Simulation summary

formula & space group & method & result \\
\hline
CuC$_{32}$N$_{8}$Cl$_{16}$ & C2/m & r2SCAN+rVV10 shifted to the HSE06 gap & principal index of refraction at λ = 589 nm with vibration direction 28° from c 1.66; index of refraction at 589 nm along a principal axis tilted 22° from a 1.74; refractive index n along [010] at λ = 589 nm 1.88 \\
NaBiCd$_{2}$F$_{8}$ & I4/mmm & r2SCAN shifted to the HSE06 gap + SOC & refractive index at 589 nm (E ⊥ c) 1.67; n (E ∥ c, λ = 589 nm) 1.69 \\
Na$_{3}$Y$_{3}$HfS$_{8}$ & R$\bar{3}$m & r2SCAN shifted to the HSE06 gap & refractive index at 589 nm (E ⊥ c) 2.44; n (E ∥ c, λ = 589 nm) 2.24 \\
K5PaS5 & C2/m & r2SCAN+rVV10 shifted to the HSE06 gap & index of refraction along a at a wavelength of 589 nm 2.06; refractive index at 589 nm normal to the ab plane 2.08; refractive index n along [010] at λ = 589 nm 2.10 \\
KTlTeO$_{3}$ & P$\bar{3}$ & r2SCAN shifted to the HSE06 gap & refractive index at 589 nm (E ⊥ c) 2.04; n (E ∥ c, λ = 589 nm) 2.02 \\
MgMn$_{3}$CrO$_{8}$ & Cm & r2SCAN+U shifted to the HSE06 gap & index of refraction at 589 nm along a principal axis tilted 28° from a 2.26; principal index of refraction at λ = 589 nm with vibration direction 61° from c 2.30; refractive index n along [010] at λ = 589 nm 2.38 \\
Fr$_{2}$GaF$_{5}$ & P4/mmm & r2SCAN shifted to the HSE06 gap + SOC & refractive index at 589 nm (E ⊥ c) 1.49; n (E ∥ c, λ = 589 nm) 1.50 \\
RbYO$_{2}$ & R$\bar{3}$m & r2SCAN shifted to the HSE06 gap & refractive index at 589 nm (E ⊥ c) 1.87; n (E ∥ c, λ = 589 nm) 1.81 \\
K3LaY2Se6 & C2/m & r2SCAN+rVV10 shifted to the HSE06 gap & refractive index at 589 nm normal to the ab plane 2.29; refractive index n along [010] at λ = 589 nm 2.45; index of refraction along a at a wavelength of 589 nm 2.45 \\
LiGeSbTe$_{3}$ & P3m1 & r2SCAN+rVV10 shifted to the HSE06 gap & refractive index at 589 nm (E ⊥ c) 6.09; n (E ∥ c, λ = 589 nm) 8.12 \\
ZrSnF$_{6}$ & P2/c & r2SCAN+rVV10 shifted to the HSE06 gap & refractive index n along [010] at λ = 589 nm 1.75; refractive index (589 nm, nearly ⊥ bc plane) 1.78; principal index of refraction at λ = 589 nm with vibration direction 7° from c 1.81 \\
BaMo(PO$_{4}$)$_{2}$ & P$\bar{3}$ & r2SCAN+U shifted to the HSE06 gap & refractive index at 589 nm (E ⊥ c) 1.99; n (E ∥ c, λ = 589 nm) 1.92 \\
In$_{2}$NpCl$_{6}$ & P4$_{2}$/mnm & r2SCAN+rVV10 shifted to the HSE06 gap & refractive index at 589 nm (E ⊥ c) 2.15; n (E ∥ c, λ = 589 nm) 2.19 \\
CaBi$_{2}$O$_{4}$ & Imma & r2SCAN shifted to the HSE06 gap + SOC & index of refraction along a at a wavelength of 589 nm 2.67; refractive index n along [010] at λ = 589 nm 2.89; n (E ∥ c, λ = 589 nm) 2.92 \\
LiYb2Cl5 & C2/c & r2SCAN shifted to the HSE06 gap & refractive index at 589 nm normal to the bc plane 1.85; refractive index n along [010] at λ = 589 nm 1.86; n (E ∥ c, λ = 589 nm) 1.87 \\
BaIr$_{4}$In$_{2}$Ge$_{4}$ & I$\bar{4}$2m & r2SCAN shifted to the HSE06 gap & refractive index at 589 nm (E ⊥ c) 4.87; n (E ∥ c, λ = 589 nm) 4.70 \\
C$_{19}$H$_{16}$AuClN$_{2}$ & Cc & r2SCAN+rVV10 shifted to the HSE06 gap & principal index of refraction at λ = 589 nm with vibration direction 4° from c 1.82; refractive index n along [010] at λ = 589 nm 1.85; refractive index (589 nm, nearly ⊥ bc plane) 2.13 \\
Sr$_{3}$CoTi$_{2}$O$_{9}$ & P$\bar{3}$m1 & r2SCAN+U shifted to the HSE06 gap & refractive index at 589 nm (E ⊥ c) 2.70; n (E ∥ c, λ = 589 nm) 2.69 \\
Sb(SO4)F3 & P212121 & r2SCAN+rVV10 shifted to the HSE06 gap & index of refraction along a at a wavelength of 589 nm 1.61; refractive index n along [010] at λ = 589 nm 1.60; n (E ∥ c, λ = 589 nm) 1.60 \\
C$_{12}$H$_{10}$Br$_{3}$N$_{2}$Sb & P$\bar{1}$ & r2SCAN+rVV10 shifted to the HSE06 gap & principal index of refraction at λ = 589 nm with vibration direction 38° from c 1.93; index of refraction at 589 nm along a principal axis tilted 38° from a 2.16; refractive index at 589 nm in a direction 23° from the b axis 2.44 \\
Cs$_{2}$LiMo$_{3}$F$_{12}$ & R$\bar{3}$m & r2SCAN+U shifted to the HSE06 gap & refractive index at 589 nm (E ⊥ c) 1.56; n (E ∥ c, λ = 589 nm) 1.60 \\
VAs2O7 & P21 & r2SCAN+U shifted to the HSE06 gap & principal index of refraction at λ = 589 nm with vibration direction 41° from c 1.88; refractive index n along [010] at λ = 589 nm 1.95; index of refraction at 589 nm along a principal axis tilted 24° from a 1.97 \\
Na2PSeS2 & C2/m & r2SCAN shifted to the HSE06 gap & principal index of refraction at λ = 589 nm with vibration direction 27° from c 2.06; refractive index n along [010] at λ = 589 nm 2.22; index of refraction at 589 nm along a principal axis tilted 12° from a 2.22 \\
CsKCuAs & P2$_{1}$/m & r2SCAN+rVV10 shifted to the HSE06 gap & index of refraction at 589 nm along a principal axis tilted 17° from a 2.63; principal index of refraction at λ = 589 nm with vibration direction 39° from c 2.88; refractive index n along [010] at λ = 589 nm 3.87 \\